First-principles data

La₂ScRh₃Ge₄ (lanthanum scandium rhodium germanide) (#115) by r2SCAN meta-GGA → E_hull 90 meV atom⁻¹, cohesive energy 5.28 eV atom⁻¹, DOS(EF) 0.55 per eV per atom, Sommerfeld constant without mass enhancement 13.0 mJ/(mol K²), crystal density 7.75 g/cm^3
Zr₄BiAsP₂ (#187) by r2SCAN meta-GGA → E_hull 5 meV atom⁻¹, cohesive energy 5.64 eV atom⁻¹, DOS(EF) 0.24 per eV per atom, Sommerfeld constant without mass enhancement 4.56 mJ/(mol K²), crystal density 7.13 g/cm^3, energy of formation including the spin-orbit interaction -1.300 eV atom⁻¹
LaMgCu₄Al₂ intermetallic (#166) by r2SCAN meta-GGA → E_hull 96 meV atom⁻¹, cohesive energy 3.78 eV atom⁻¹, DOS(EF) 0.67 per eV per atom, Sommerfeld constant without mass enhancement 12.64 mJ/(mol K²), crystal density 5.68 g/cm^3
BiRh₂O₅ (bismuth rhodium oxide) (#62) by r2SCAN meta-GGA → E_hull 0.0 meV atom⁻¹, cohesive energy 4.49 eV atom⁻¹, DOS(EF) 0.34 per eV per atom, Sommerfeld constant without mass enhancement 6.48 mJ/(mol K²), crystal density 8.94 g/cm^3, energy of formation including the spin-orbit interaction -1.011 eV atom⁻¹
Ca2Si3 (Cmcm) by r2SCAN meta-GGA → E_hull 42 meV atom⁻¹, cohesive energy 4.10 eV atom⁻¹, DOS(EF) 0.42 per eV per atom, Sommerfeld constant without mass enhancement 4.90 mJ/(mol K²), crystal density 2.51 g/cm^3
Pt₄AgZn₈ intermetallic (#25) by r2SCAN meta-GGA → E_hull 93 meV atom⁻¹, cohesive energy 3.25 eV atom⁻¹, DOS(EF) 0.24 per eV per atom, Sommerfeld constant without mass enhancement 7.3 mJ/(mol K²), crystal density 12.13 g/cm^3, energy of formation including the spin-orbit interaction -0.358 eV atom⁻¹
Eu₅Pd₂ intermetallic (#15) by r2SCAN meta-GGA → E_hull 0.0 meV atom⁻¹, cohesive energy 3.20 eV atom⁻¹, DOS(EF) 0.81 per eV per atom, Sommerfeld constant without mass enhancement 13.30 mJ/(mol K²), crystal density 7.28 g/cm^3
PdGe₂ (palladium germanide) (#58) by r2SCAN meta-GGA → E_hull 103 meV atom⁻¹, cohesive energy 4.13 eV atom⁻¹, DOS(EF) 0.34 per eV per atom, Sommerfeld constant without mass enhancement 2.43 mJ/(mol K²), crystal density 7.92 g/cm^3
BaLa₂Ni₄Ga₂ intermetallic (#12) by r2SCAN meta-GGA → E_hull 68 meV atom⁻¹, cohesive energy 4.19 eV atom⁻¹, DOS(EF) 0.69 per eV per atom, Sommerfeld constant without mass enhancement 14.58 mJ/(mol K²), crystal density 7.11 g/cm^3
RhIr₃ZnB₃ (rhodium iridium zinc boride) (#47) by r2SCAN meta-GGA → E_hull 11 meV atom⁻¹, cohesive energy 6.19 eV atom⁻¹, DOS(EF) 0.29 per eV per atom, Sommerfeld constant without mass enhancement 5.44 mJ/(mol K²), crystal density 14.16 g/cm^3, energy of formation including the spin-orbit interaction -0.315 eV atom⁻¹
LaIn2Sn2 (Cmcm) by r2SCAN meta-GGA → E_hull 82 meV atom⁻¹, cohesive energy 3.45 eV atom⁻¹, DOS(EF) 0.60 per eV per atom, Sommerfeld constant without mass enhancement 7.10 mJ/(mol K²), crystal density 7.35 g/cm^3, energy of formation including the spin-orbit interaction -0.402 eV atom⁻¹
La₂Ag₃In₄Ga intermetallic (#115) by r2SCAN meta-GGA → E_hull 27 meV atom⁻¹, cohesive energy 3.33 eV atom⁻¹, DOS(EF) 0.41 per eV per atom, Sommerfeld constant without mass enhancement 9.7 mJ/(mol K²), crystal density 7.73 g/cm^3
Ba₂Au₃ZnSb₄ (barium gold zinc antimonide) (#115) by r²SCAN+rVV10 → E_hull 30 meV atom⁻¹, cohesive energy 3.53 eV atom⁻¹, DOS(EF) 0.21 per eV per atom, Sommerfeld constant without mass enhancement 4.9 mJ/(mol K²), crystal density 8.95 g/cm^3, energy of formation including the spin-orbit interaction -0.655 eV atom⁻¹
ordered In₀.₅Ga₀.₅Sn₂ (#71) by r2SCAN meta-GGA → E_hull 172 meV atom⁻¹, cohesive energy 2.87 eV atom⁻¹, DOS(EF) 0.43 per eV per atom, Sommerfeld constant without mass enhancement 3.03 mJ/(mol K²), crystal density 7.02 g/cm^3, energy of formation including the spin-orbit interaction 0.176 eV atom⁻¹
D022 TaNi₃ (#139) by r2SCAN meta-GGA → E_hull 0.0 meV atom⁻¹, cohesive energy 5.82 eV atom⁻¹, DOS(EF) 0.36 per eV per atom, Sommerfeld constant without mass enhancement 3.44 mJ/(mol K²), crystal density 12.35 g/cm^3, energy of formation including the spin-orbit interaction -0.346 eV atom⁻¹
V₆W₅Cr intermetallic (#71) by r2SCAN meta-GGA → E_hull 28 meV atom⁻¹, cohesive energy 5.99 eV atom⁻¹, DOS(EF) 0.76 per eV per atom, Sommerfeld constant without mass enhancement 21.6 mJ/(mol K²), crystal density 12.46 g/cm^3, energy of formation including the spin-orbit interaction -0.034 eV atom⁻¹
Y₂FeSn₆ intermetallic (#65) by r2SCAN meta-GGA → E_hull 47 meV atom⁻¹, cohesive energy 3.99 eV atom⁻¹, DOS(EF) 0.39 per eV per atom, Sommerfeld constant without mass enhancement 8.19 mJ/(mol K²), crystal density 7.03 g/cm^3, energy of formation including the spin-orbit interaction -0.380 eV atom⁻¹
LiAc2IrO6 (P21/c) by r2SCAN meta-GGA → E_hull 0.0 meV atom⁻¹, cohesive energy 5.87 eV atom⁻¹, DOS(EF) 0.15 per eV per atom, Sommerfeld constant without mass enhancement 3.6 mJ/(mol K²), crystal density 9.77 g/cm^3, energy of formation including the spin-orbit interaction -2.595 eV atom⁻¹
LaMgAu2Ga (I-4m2) by r2SCAN meta-GGA → E_hull 63 meV atom⁻¹, cohesive energy 3.79 eV atom⁻¹, DOS(EF) 0.60 per eV per atom, Sommerfeld constant without mass enhancement 7.05 mJ/(mol K²), crystal density 9.49 g/cm^3, energy of formation including the spin-orbit interaction -0.749 eV atom⁻¹
TlPu₂S₆ (thallium plutonium sulfide) (#71) by r2SCAN meta-GGA → E_hull 0.0 meV atom⁻¹, cohesive energy 4.28 eV atom⁻¹, DOS(EF) 0.37 per eV per atom, Sommerfeld constant without mass enhancement 7.92 mJ/(mol K²), crystal density 6.55 g/cm^3, energy of formation including the spin-orbit interaction -1.342 eV atom⁻¹
Ti₂Fe₂Zn intermetallic (#71) by r2SCAN meta-GGA → E_hull 243 meV atom⁻¹, cohesive energy 4.03 eV atom⁻¹, DOS(EF) 0.81 per eV per atom, Sommerfeld constant without mass enhancement 9.50 mJ/(mol K²), crystal density 6.34 g/cm^3
TcAl₄ intermetallic (#8) by r2SCAN meta-GGA → E_hull 0.0 meV atom⁻¹, cohesive energy 4.53 eV atom⁻¹, DOS(EF) 0.36 per eV per atom, Sommerfeld constant without mass enhancement 4.25 mJ/(mol K²), crystal density 4.52 g/cm^3 [measured: TcAl4 (phase not stated): density = 4.723 g/cm³ (X-ray)]
Ti6SiN4 (Cmcm) by r2SCAN meta-GGA → E_hull 35 meV atom⁻¹, cohesive energy 6.34 eV atom⁻¹, DOS(EF) 0.54 per eV per atom, Sommerfeld constant without mass enhancement 14.1 mJ/(mol K²), crystal density 5.05 g/cm^3
Ag₃TiS₄ (silver titanium sulfide) (#121) by r2SCAN meta-GGA → E_hull 67 meV atom⁻¹, cohesive energy 3.71 eV atom⁻¹, DOS(EF) 0.72 per eV per atom, Sommerfeld constant without mass enhancement 13.68 mJ/(mol K²), crystal density 4.56 g/cm^3
Y₂FePt₃Si₄ (yttrium iron platinum silicide) (#115) by r2SCAN meta-GGA → E_hull 0.0 meV atom⁻¹, cohesive energy 5.89 eV atom⁻¹, DOS(EF) 0.40 per eV per atom, Sommerfeld constant without mass enhancement 9.5 mJ/(mol K²), crystal density 9.22 g/cm^3, energy of formation including the spin-orbit interaction -1.025 eV atom⁻¹
CaLaNi intermetallic (#63) by r2SCAN meta-GGA → E_hull 1 meV atom⁻¹, cohesive energy 3.73 eV atom⁻¹, DOS(EF) 0.85 per eV per atom, Sommerfeld constant without mass enhancement 6.03 mJ/(mol K²), crystal density 4.46 g/cm^3
CaNi₉Si₂ (calcium nickel silicide) (#141) by r2SCAN meta-GGA → E_hull 0.0 meV atom⁻¹, cohesive energy 4.80 eV atom⁻¹, DOS(EF) 0.86 per eV per atom, Sommerfeld constant without mass enhancement 24.4 mJ/(mol K²), crystal density 7.22 g/cm^3
TiFeNiSn intermetallic (#216) by r2SCAN meta-GGA → E_hull 150 meV atom⁻¹, cohesive energy 4.60 eV atom⁻¹, DOS(EF) 0.55 per eV per atom, Sommerfeld constant without mass enhancement 5.20 mJ/(mol K²), crystal density 8.21 g/cm^3, energy of formation including the spin-orbit interaction -0.285 eV atom⁻¹
Fe₅Co₃ intermetallic (#123) by r2SCAN meta-GGA → E_hull 0.0 meV atom⁻¹, cohesive energy 4.87 eV atom⁻¹, DOS(EF) 0.28 per eV per atom, Sommerfeld constant without mass enhancement 5.36 mJ/(mol K²), crystal density 8.29 g/cm^3
KCe2Se4 (Imma) by r²SCAN+rVV10 → E_hull 96 meV atom⁻¹, cohesive energy 4.80 eV atom⁻¹, DOS(EF) 1.52 per eV per atom, Sommerfeld constant without mass enhancement 25.06 mJ/(mol K²), crystal density 4.55 g/cm^3
Sr₂BiPoO₆ (#14) by r2SCAN meta-GGA → E_hull 22 meV atom⁻¹, cohesive energy 4.47 eV atom⁻¹, DOS(EF) 0.15 per eV per atom, Sommerfeld constant without mass enhancement 3.6 mJ/(mol K²), crystal density 7.29 g/cm^3, energy of formation including the spin-orbit interaction -1.843 eV atom⁻¹
Pd2CrTe6 (C2/m) by r²SCAN+rVV10 → E_hull 48 meV atom⁻¹, cohesive energy 3.39 eV atom⁻¹, DOS(EF) 0.32 per eV per atom, Sommerfeld constant without mass enhancement 6.84 mJ/(mol K²), crystal density 7.08 g/cm^3, energy of formation including the spin-orbit interaction -0.316 eV atom⁻¹